[r²SCAN+rVV10] a-Hf0.77Si0.15Zr0.08O0.959N0.694 (remark: a learned potential made the glass): S_vib(300 K) = 2.36 k_B per atom, zero-point energy per atom = 73.4 meV per atom
[r²SCAN+rVV10] amorphous Al21Si10Te69 oxide (remark: a learned potential made the glass): S_vib(300 K) = 2.56 k_B per atom, zero-point energy per atom = 71.3 meV per atom
[r2SCAN meta-GGA] amorphous Fe62B20Mo10W8 (remark: a learned potential made the glass): S_vib(300 K) = 3.12 k_B per atom, zero-point energy per atom = 47.4 meV per atom
[r2SCAN meta-GGA] amorphous Fe65Al20B15 (remark: a learned potential made the glass): S_vib(300 K) = 2.92 k_B per atom, zero-point energy per atom = 49.1 meV per atom
[r²SCAN+rVV10] a-Si0.95Al0.05O1.136N0.559 (remark: a learned potential made the glass): S_vib(300 K) = 1.48 k_B per atom, zero-point energy per atom = 107 meV per atom
[r²SCAN+rVV10] a-Si0.92Zr0.08O1.53N0.313 (remark: a learned potential made the glass): S_vib(300 K) = 1.60 k_B per atom, zero-point energy per atom = 103 meV per atom
[r²SCAN+rVV10] amorphous Zn48Ge30Ga22 oxide (remark: a learned potential made the glass): S_vib(300 K) = 2.51 k_B per atom, zero-point energy per atom = 68.6 meV per atom
[r²SCAN+rVV10] a-Si0.7Al0.3O1.463N0.258 (remark: a learned potential made the glass): S_vib(300 K) = 1.58 k_B per atom, zero-point energy per atom = 102 meV per atom
[r²SCAN+rVV10] a-Si0.53Ca0.47O1.19N0.227 (remark: a learned potential made the glass): S_vib(300 K) = 1.98 k_B per atom, zero-point energy per atom = 86.7 meV per atom
[r²SCAN+rVV10] a-Sb33S67 (remark: a learned potential made the glass): S_vib(300 K) = 4.33 k_B per atom, zero-point energy per atom = 34.0 meV per atom
[r²SCAN+rVV10] amorphous Ge25Si11Se64 (remark: a learned potential made the glass): S_vib(300 K) = 4.57 k_B per atom, zero-point energy per atom = 32.0 meV per atom
[r2SCAN meta-GGA] amorphous Co68Si20B12 alloy (remark: a learned potential made the glass; some cells are partly ordered): S_vib(300 K) = 2.95 k_B per atom, zero-point energy per atom = 49.1 meV per atom
[r2SCAN meta-GGA] amorphous Fe39Co31B20Si10 (remark: a learned potential made the glass): S_vib(300 K) = 2.84 k_B per atom, zero-point energy per atom = 52.1 meV per atom
[r²SCAN+rVV10] a-Ca0.4Si0.38Al0.22O0.857N0.422 (remark: a learned potential made the glass): S_vib(300 K) = 1.89 k_B per atom, zero-point energy per atom = 86.7 meV per atom
[r²SCAN+rVV10] a-As44Ge16P7Se33 (remark: a learned potential made the glass): S_vib(300 K) = 4.58 k_B per atom, zero-point energy per atom = 29.9 meV per atom
[r²SCAN+rVV10] a-La0.49Hf0.26Ba0.25O1.229N0.184 (remark: a learned potential made the glass): S_vib(300 K) = 3.26 k_B per atom, zero-point energy per atom = 50.3 meV per atom